First-principles data

Bi6HfO8(PO4)2 (C2)
functional: r2SCAN meta-GGA
second-order elastic constant C44: 33.9 GPa
second-order elastic constant C55: 35.9 GPa
second-order elastic constant C66: 9.1 GPa
second-order elastic constant C15: -12.9 GPa
second-order elastic constant C25: -7.6 GPa
second-order elastic constant C35: -13.5 GPa

a-Ti₀.₃₉Ta₀.₃₇Zr₀.₂₄O₂.₁₉
functional: r²SCAN+rVV10
remark: a learned potential made the glass; this method failed its lab check; its conductivities tend to be low
κ_AF at 300 K: 0.860 W/mK
thermal diffusivity coefficient at 300 K: 0.355 mm²/s

Cs₃HoEr₂S₆ (No. 12)
functional: r²SCAN+rVV10
mean Cs Bader volume: 34.4 Å3
mean Ho Bader volume: 15.4 Å3
mean Er Bader volume: 15.0 Å3
mean S Bader volume: 31.3 Å3

Ce2PaHfN4 (P2/m)
functional: r2SCAN meta-GGA
volume per atom: 15 Å^3/atom

hexagonal close-packed Os(101̄0) on top of hexagonal CdSe(101̄0)
functional: r²SCAN+rVV10
remark: this method failed a lab check: work of separation
ideal work of separation (W_sep): 1.87 J m-2

Na₂MnCl₅ (No. 63)
functional: r²SCAN+U+rVV10
DOS effective mass m_d* of the conduction band: 11 m₀
N_c at 300 K: 9.1e+20 cm^-3
energy difference from the first conduction band to the next with the same spin: 0.00 eV
hole mass: 1.9 m₀
effective hole mass for density of states calculations: 8.3 m₀
effective density of states in the valence band at 300 K: 6e+20 cm^-3

Sc₂AlN₃ (No. 139), uniaxial strain ∥ [001]: +2.25%
functional: HSE06 hybrid DFT
remark: doubtful: two programs disagree under PBEsol
softest optical mode frequency at q = 0 (negative if unstable): 111.0 cm⁻¹

LaUO2Cl2 (P4mm), at 300 K
functional: r²SCAN+U
median velocity of phonons carrying heat along the worst-conducting direction: 1.6 km s⁻¹
median τ_ph (heat carriers, lowest-κ direction): 11 ps

Ag₂Al₂Te₃Se (No. 5)
functional: r²SCAN+rVV10
second-order elastic constant C44: 22.3 GPa
second-order elastic constant C55: 14.6 GPa
second-order elastic constant C66: 24.1 GPa
second-order elastic constant C15: -7.7 GPa
second-order elastic constant C25: 1.4 GPa
second-order elastic constant C35: 4.7 GPa

MgPd₂ (No. 62)
functional: r²SCAN+DMFT at 600 K with a fixed double counting
spectral weight on magnetic ions normalised to the total at the poorer edge of the DMFT energy gap, assigned 0 if there is no gap or a broad band sets it: 0.00 %

MgTeO₄ (No. 13), T/K = 300
functional: r2SCAN meta-GGA
ω at 50% κ_ph accumulation (100 nm grains): 109 cm⁻¹
ω at 90% κ_ph accumulation (100 nm grains): 334 cm⁻¹

Ti₆Pd₅Au (No. 65)
functional: r2SCAN meta-GGA
calculated band gap E_g: 0.0 eV

Y(SeO3)Br (Pnma)
functional: r2SCAN meta-GGA
O 2p orbital occupancy per atom: 4.9
mean energy of the filled oxygen 2p states measured from the valence band edge: -2.74 eV

Cs₂TeI₄Br₂ (No. 139)
functional: r²SCAN+rVV10
ab-plane effective electron mass: 0.28 m₀
electron effective mass along [001]: 0.50 m₀

Ir₇Ni₅ (No. 25)
functional: HSE06 hybrid DFT
remark: doubtful: it includes the strain energy of another functional's geometry
heat of formation: 0.1 eV atom⁻¹

Mg₅Rh₆Ge (No. 71)
functional: r2SCAN meta-GGA
interband ε_2 at 3 eV: 10
interband ε_2 at 5 eV: 6.7

RuGa2 (Fddd), interstitial H
functional: r²SCAN with HSE06 band edges
(0/+) level relative to the valence band maximum: 0.58 eV
(0/+) level's depth below the conduction band minimum: 0.01 eV

Ba2Pd(PO4)2 (C2/m)
functional: r2SCAN meta-GGA
highest phonon frequency ω_max: 1161 cm⁻¹
highest zone-center longitudinal optical phonon frequency: 1159 cm⁻¹
average phonon wavenumber: 431 cm⁻¹
equivalent Debye temperature for the first phonon frequency moment: 827 K
largest frequency gap in the phonon band structure: 249 cm⁻¹
zero-point energy (ZPE): 80.1 meV/atom

MgP2O6 (C2/c), Cl on O's site, site 8f at 0.03 0.38 0.4
functional: r²SCAN with HSE06 band edges
zero-phonon transition energy for hole capture by the q = -1 defect: 4.92 eV
E_rel (h⁺ capture at q = -1): 2.05 eV
average phonon energy for hole capture in charge state -1: 63 meV
classical barrier for nonradiative hole capture in charge state -1: 1.01 eV
vertical emission energy for radiative hole capture by the -1 state: 2.88 eV
emission bandwidth at 300 K for hole capture by a center of charge -1: 0.92 eV

V₂O(PO₄) (No. 141)
functional: r²SCAN+U
density: 3.92 g/cm³
energy above the convex hull of competing phases: -32 meV/atom
electronic density of states at the Fermi level N(E_F): 0.06 per eV per atom

AuHg3Br (R-3m)
functional: r²SCAN+rVV10
absorption cross section per unit volume of a small sphere in water from 400 to 700 nm: 19 μm²/μm³
absorption cross section per unit volume of a small sphere in water from 700 to 1350 nm: 11 μm²/μm³

Tl₂CdSnS₄ (No. 121)
functional: r²SCAN+rVV10
EFG V_zz (Tl): -5.75 ×10²¹ V/m²
Tl quadrupolar asymmetry parameter η_Q: 0.02
EFG V_zz (Cd): -6.56 ×10²¹ V/m²
Cd quadrupolar asymmetry parameter η_Q: 0.00
EFG V_zz (Sn): -3.62 ×10²¹ V/m²
Sn quadrupolar asymmetry parameter η_Q: 0.00

Na₂PdP₂O₇ (No. 15), substitutional C on the O site (C_O), Wyck. 8f, x/a = 0.11, y/b = 0.22, z/c = 0.01
functional: r²SCAN with HSE06 band edges
(0/+) level relative to the valence band maximum: 1.35 eV
(0/+) level's depth below the conduction band minimum: 2.35 eV
(−/0) level relative to the valence band maximum: 2.90 eV
(−/0) level's depth below the conduction band minimum: 0.80 eV

NaEuAsS₄ (No. 40), T/K = 300
functional: r2SCAN meta-GGA
wavenumber below which vibrational modes carry 50% of the heat current: 27 cm⁻¹
wavenumber below which vibrational modes carry 90% of the heat current: 88 cm⁻¹